Computed values

Compound & Space group & Functional & Result \\
\hline
Sn$_{2}$Ge$_{9}$Pb & P3m1, trigonal & r2SCAN+SOC & volume of the unit cell (Z = 1) 315.3 Å³ \\
KH$_{3}$N$_{3}$C$_{3}$O$_{3}$Cl & R3m, rhombohedral & OFR2 & volume of the unit cell (hexagonal axes, Z = 3) 644.3 Å³ \\
MgFeO$_{2}$ & P4/mmm, tetragonal & mBEEF & volume of the unit cell (Z = 1) 38.35 Å³ \\
Hg3CdO4 & C2/m & r2SCAN+rVV10 & volume of the unit cell 250.7 Å³; number of formula units Z 2 \\
In$_{2}$SnSTe$_{2}$ & P3m1, trigonal & r²SCAN & volume of the unit cell (6 atoms) 172.2 Å³ \\
Y$_{2}$AsSb & P$\bar{3}$m1, trigonal & PET-MAD-S 1.6 (machine-learned potential) & volume of the unit cell 442.5 Å³; number of atoms in the cell 16 \\
RbNa$_{2}$Sc$_{3}$Se$_{6}$ & Cm, monoclinic & LDA & volume of the unit cell 564.8 Å³; number of formula units Z 2 \\
Y$_{2}$AsBi & P4/mmm, tetragonal & SevenNet-0 (machine-learned potential) & volume of the unit cell (Z = 1) 114.8 Å³; volume per atom 28.69 Å³ \\
SrSc$_{3}$Mg$_{2}$ & P$\bar{6}$m2, hexagonal & r2SCAN+rVV10 & volume of the unit cell (6 atoms) 164.7 Å³ \\
MnSe & P-3m1 & r2SCAN+rVV10 & volume of the unit cell (Z = 2) 97.07 Å³ \\
ZnGa3Ge2Te2 & C2 & r2SCAN+rVV10 & volume of the unit cell 413.0 Å³; number of formula units Z 2; volume per atom 25.81 Å³ \\
In$_{2}$PbGeI$_{4}$Br$_{2}$ & Cm, monoclinic & vdW-DF3-opt1 & volume of the unit cell 724.6 Å³; number of formula units Z 2 \\
Sr2Pt4ZnAl3 & P-4m2 & r²SCAN & volume of the unit cell (10 atoms) 196.7 Å³ \\
LaRhZnIn$_{3}$ & Pmma, orthorhombic & r²SCAN & volume of the unit cell 264.2 Å³; number of formula units Z 2 \\
W$_{2}$Nb & Cmmm, orthorhombic & HSE06 & volume of the unit cell 196.2 Å³; number of atoms in the cell 12; volume per atom 16.35 Å³ \\
TeBr & C2/m & rev-vdW-DF2 & volume of the unit cell (Z = 8) 530.9 Å³; volume per atom 33.18 Å³ \\